First-principles data

Task: estimate the PET-OMAD-S+D3(BJ) (machine-learned potential) result for tetragonal S₂Si (I4̄2d, #122) (ε_biax = +1.6% in the (110) plane, all other strains zero).
Answer: strain energy 2.826 meV atom⁻¹ and ⟨σ_∥⟩ (tension positive) 1.340 GPa

Q: What does r2SCAN+rVV10 give for ZrMo₂O₈ (zirconium molybdenum oxide) (C2/m, #12) (+3.38% shear, axes [100] and [010])?
A: The strain energy is 2.205 meV atom⁻¹ and the σ_shear is 1.468 GPa.